First-principles data

Calculations on Pu3CaRb2O12 (No. 5) with r²SCAN yield a VB1–VB2 splitting in the spin channel of the VBM of 0.57 eV.
Calculations on GaPtPdHf (No. 216) with r²SCAN yield a N(E_F) including spin-orbit coupling of 0.47 per eV per atom.
Calculations on USrKBr6 (No. 163) with r²SCAN+U yield a potassium 3p occupation number per atom of 6.0, a band center ε_3p − E_VBM of occupied K states of -14.11 eV, a uranium 6d occupation number per atom of 1.7, a uranium 5f occupation number per atom of 3.2, a band center ε_5f − E_VBM of occupied U states of -0.06 eV and a bromine 4p occupation number per atom of 5.5.
With r²SCAN with HSE06 band edges, we obtain for a Sc antisite on the Y site in ScYO3 (No. 185) (growth environment in which the defect forms most readily, lattice site 4b (1/3, 2/3, 0.04)) a ΔE_f(q = 0) with the Fermi energy at the VBM of 0.53 eV.
Calculations on Cs3Er2NpS6 (C2/m) with r²SCAN+rVV10 (remark: 4f levels left out) yield an E_hull of 6 meV atom⁻¹, a theoretical density of 5.59 g/cc and a total mag. moment w/o 4f contribution of 0.00 μB per formula unit.
Calculations on C on the Bi site in BiZnSr2P (No. 11) (growth conditions most conducive to defect formation) with r²SCAN+rVV10 with HSE06 band edges yield a formation energy ΔE_f with the Fermi level at the center of the bandgap of 3.39 eV.
Calculations on CsZn4BO11P2 (No. 11) with r²SCAN yield a density-of-states mass of conduction electrons of 0.49 m_0, an effective density of states at the conduction band edge at 300 K of 8.5e+18 cm^-3, an energy separation to the next conduction band of 0.61 eV, an effective mass of holes of 8.0 m_0, a hole density-of-states effective mass of 8.5 m_0 and a N_V (300 K) of 6.2e+20 cm^-3.
Calculations on Pt3GdBa4O12 (No. 12) with r²SCAN yield a site-resolved magnetic moment (Gd) of 6.80 Bohr magnetons.